With DFT-HSE06, we obtain for a Sb dopant on a W site (SbW) in a-W25O75 (mean over sites) (remark: this method missed its lab check; a learned potential made the glass) a vertical level above valence band (charge 0 to -1) of 3.69 eV, a vertical level below conduction band (charge 0 to -1) of 0.11 eV, a vertical level above valence band (charge -2 to -1) of 1.38 eV, a vertical level below conduction band (charge -2 to -1) of 2.41 eV, a vertical level above valence band (charge -3 to -2) of 0.74 eV and a vertical level below conduction band (charge -3 to -2) of 3.03 eV.

With DFT-HSE06, we obtain for Ni on Ge's site in amorphous GeO2 (mean over sites) (remark: this method missed its lab check; a learned potential made the glass; often inside a band) a vertical level above valence band (charge 0 to +1) of -0.21 eV, a vertical level below conduction band (charge 0 to +1) of 5.48 eV, a vertical level above valence band (charge -1 to -2) of 5.72 eV and a vertical level below conduction band (charge -1 to -2) of -0.50 eV.

With DFT-HSE06, we obtain for interstitial Li in amorphous SiO2 (mean over sites) (remark: this method missed its lab check; a learned potential made the glass; HSE06 spreads holes too much in silica) a vertical level above valence band (charge 0 to +1) of 3.63 eV and a vertical level below conduction band (charge 0 to +1) of 3.86 eV.

With DFT-HSE06, we obtain for an interstitial H atom (H_i) in a-Hf12.5Al25O62.5 (mean over sites) (remark: this method missed its lab check; a learned potential made the glass; only 3 of 12 sites gave a value) a vertical level above valence band (charge 0 to +1) of 3.08 eV and a vertical level below conduction band (charge 0 to +1) of 2.60 eV.

Calculations on an interstitial C atom (C_i) in a-Al25Si12.5O62.5 (mean over sites) with DFT-HSE06 (remark: this method missed its lab check; a learned potential made the glass; HSE06 spreads holes too much in silica) yield a vertical level above valence band (charge +2 to +1) of 5.14 eV, a vertical level below conduction band (charge +2 to +1) of 0.59 eV, a vertical level above valence band (charge +1 to +2) of 0.39 eV, a vertical level below conduction band (charge +1 to +2) of 5.35 eV, a vertical level above valence band (charge +1 to 0) of 5.00 eV and a vertical level below conduction band (charge +1 to 0) of 0.74 eV.

Calculations on an O-site vacancy (VO) in a-Nb28.57O71.43 (mean over sites) with DFT-HSE06 (remark: this method missed its lab check; a learned potential made the glass) yield a vertical level above valence band (charge +1 to +2) of 2.69 eV and a vertical level below conduction band (charge +1 to +2) of 1.62 eV.

With DFT-HSE06, we obtain for an interstitial C atom (C_i) in a-Sc40O60 (mean over sites) (remark: this method missed its lab check; a learned potential made the glass) a vertical level above valence band (charge -2 to -1) of 2.34 eV, a vertical level below conduction band (charge -2 to -1) of 3.14 eV, a vertical level above valence band (charge -3 to -2) of 2.23 eV, a vertical level below conduction band (charge -3 to -2) of 3.26 eV, a vertical level above valence band (charge -3 to -4) of 4.95 eV and a vertical level below conduction band (charge -3 to -4) of 0.54 eV.

With DFT-HSE06, we obtain for an O-site vacancy (VO) in a-Mg14.29Al28.57O57.14 (mean over sites) (remark: this method missed its lab check; a learned potential made the glass) a vertical level above valence band (charge -1 to 0) of 3.49 eV, a vertical level below conduction band (charge -1 to 0) of 1.72 eV, a vertical level above valence band (charge -2 to -1) of 3.66 eV and a vertical level below conduction band (charge -2 to -1) of 1.57 eV.

With DFT-HSE06, we obtain for Sb on Te's site in amorphous TeO2 (mean over sites) (remark: this method missed its lab check; a learned potential made the glass; only 2 of 6 sites gave a value) a vertical level above valence band (charge +1 to 0) of 3.54 eV, a vertical level below conduction band (charge +1 to 0) of 0.38 eV, a vertical level above valence band (charge -1 to 0) of 0.14 eV and a vertical level below conduction band (charge -1 to 0) of 3.82 eV.

Calculations on a C dopant on an O site (CO) in a-La18.18Hf18.18O63.64 (mean over sites) with DFT-HSE06 (remark: this method missed its lab check; a learned potential made the glass; only 1 of 6 sites gave a value) yield a vertical level above valence band (charge 0 to -1) of 3.66 eV and a vertical level below conduction band (charge 0 to -1) of 1.59 eV.

Calculations on a Nb dopant on an Al site (NbAl) in a-Al50N50 (mean over sites) with DFT-HSE06 (remark: this method missed its lab check in oxides; a learned potential made the glass; only 1 of 6 sites gave a value) yield a vertical level above valence band (charge 0 to -1) of 4.38 eV and a vertical level below conduction band (charge 0 to -1) of -0.66 eV.

Calculations on a Ce dopant on a Zr site (CeZr) in a-Zr33.33O66.67 (mean over sites) with DFT-HSE06 (remark: this method missed its lab check; a learned potential made the glass; only 2 of 6 sites gave a value) yield a vertical level above valence band (charge +1 to 0) of 2.26 eV and a vertical level below conduction band (charge +1 to 0) of 2.93 eV.